DFT results

At the PET-MAD-S 1.6 (machine-learned potential) level, CaHgI2 in R-3m shows a volume of the conventional unit cell (hexagonal axes, 12 atoms) of 522.6 Å³.